compound	symmetry	system	theory	remark	result
HfZrO4 (HZO)	Pc	vacancy–vacancy defect pair (VZr–VO), ordered alloy	DFT-r2SCAN	-	metastable charge-state transition level (1-/2-) referenced to the VBM 0.66 eV; metastable charge-state transition level (4-/5-) referenced to the VBM 4.77 eV
hexagonal La2O3	P-3m1	Sr on La's site next to Sr on La's site	DFT-HSE06	-	metastable charge-state transition level (1-/2-) referenced to the VBM 0.75 eV; metastable charge-state transition level (1-/2-) under the CBM 4.56 eV
monoclinic hafnia	P2_1/c	tantalum–carbon defect pair (TaHf–CO)	DFT-HSE06	C_O–Ta_Hf(+7) may not be converged	metastable charge-state transition level (7+/6+) referenced to the VBM 1.95 eV; metastable charge-state transition level (7+/6+) under the CBM 3.73 eV
tetragonal germania	-	vacancy–antimony defect pair (VO–SbGe)	PBE0	-	metastable charge-state transition level (3+/2+) referenced to the VBM 1.65 eV; metastable charge-state transition level (2+/1+) referenced to the VBM 1.57 eV
monoclinic zirconium dioxide	-	substitutional carbon impurity at the oxygen site (CO)	DFT-HSE06	-	metastable charge-state transition level (0/1-) referenced to the VBM 3.06 eV; metastable charge-state transition level (0/1-) under the CBM 2.15 eV; metastable charge-state transition level (1-/2-) referenced to the VBM 2.76 eV; metastable charge-state transition level (1-/2-) under the CBM 2.45 eV
monoclinic gallium(III) oxide	-	nitrogen–aluminum defect pair (NO–AlGa)	DFT-HSE06	-	metastable charge-state transition level (2+/1+) referenced to the VBM 0.33 eV; metastable charge-state transition level (2+/1+) under the CBM 3.85 eV
AlN (aluminum nitride)	-	substitutional silicon impurity at the aluminum site (SiAl)	DFT-r2SCAN	-	metastable charge-state transition level (0/1-) referenced to the VBM 4.88 eV
α-Al2O3	R-3c	N on O's site next to interstitial Cu	DFT-r2SCAN	-	metastable charge-state transition level (4+/3+) referenced to the VBM -0.83 eV
alpha-quartz silicon dioxide	P3_221	lithium–sulfur defect pair (Li(i)–S(O))	DFT-HSE06	the host may rearrange around S_O–Li_i(0); the host may rearrange around S_O–Li_i(-1)	metastable charge-state transition level (0/1-) referenced to the VBM 5.43 eV; metastable charge-state transition level (0/1-) under the CBM 2.35 eV
rutile SnO2	P42/mnm	N on O's site	DFT-HSE06	N_O(+4) may not be converged; the host may rearrange around N_O(+4)	metastable charge-state transition level (4+/3+) referenced to the VBM 1.03 eV; metastable charge-state transition level (4+/3+) under the CBM 1.81 eV
zinc-blende CdTe	F-43m	Ga on Cd's site next to In on Cd's site	DFT-HSE06	-	metastable charge-state transition level (2+/1+) referenced to the VBM 1.38 eV; metastable charge-state transition level (2+/1+) under the CBM 0.13 eV; metastable charge-state transition level (1+/0) referenced to the VBM 1.32 eV; metastable charge-state transition level (1+/0) under the CBM 0.20 eV
InGaZnO4	P2/m	vacancy of O next to interstitial H, an ordered alloy	DFT-r2SCAN	v_O–H_i(+3) may not be converged	metastable charge-state transition level (3+/2+) referenced to the VBM 1.51 eV
4H-SiC	P63mc	Si on C's site next to interstitial C	DFT-r2SCAN	Si_C–C_i(+2) has rearranged away from the named sites	metastable charge-state transition level (3+/2+) referenced to the VBM 0.51 eV; metastable charge-state transition level (2+/1+) referenced to the VBM 2.24 eV